We ran r2SCAN on a disordered solid solution of Ru$_{0.733}$Fe$_{0.267}$Si (Pm$\bar{3}$m, cubic) and found that its E$_{mix}$ is 36.9 meV per atom, its symmetric Margules parameter W is 0.377 eV per shared site, its theoretical density is 8.20 g/cc and its relative excess volume V^E/V$_{Vegard}$ is 1.0 %.
When a disordered solid solution of NiW$_{0.625}$Mo$_{0.375}$O$_4$ (P2/c, monoclinic) is calculated with r²SCAN+U, the E$_{mix}$ is -0.2 meV per atom, the symmetric Margules parameter W is -0.006 eV per shared site, the net spin moment m$_s$ is 0.00 Bohr magnetons per atom, the theoretical density is 7.09 g/cc and the relative excess volume V^E/V$_{Vegard}$ is -0.1 %.